Calculated properties

Q: What does r2SCAN+rVV10 give for AgCsO [I4/mmm]?
A: The mean on site force constant (Cs) is 38 N/m, the mean on site force constant (Ag) is 163 N/m and the mean on site force constant (O) is 143 N/m.

Q: What does r2SCAN-L give for GeMg2O6Sn [C2/m] (remark: doubtful: the cell and its end members may not have kept one structure)?
A: The energy of mixing from MgGeO3 and MgSnO3 in the Cmcm structure is 10.30 meV/atom.

Q: What does r2SCAN+U give for Ca3Ir2LaMn2O12 [P1]?
A: The nearest neighbours (Mn–O) is 1.92 Å, the nearest neighbours (Ir–O) is 1.96 Å, the nearest neighbours (Ca–O) is 2.32 Å and the nearest neighbours (La–O) is 2.38 Å.

Task: estimate the r2SCAN+rVV10 result for C14H21N3OS [P-1].
Answer: theoretical least direct gap 4.03 eV